compound, symmetry, method, unit cell volume [Å³], number of formula units Z
In₃GaTe₄, I422, DFT-LDA, 466.4, 2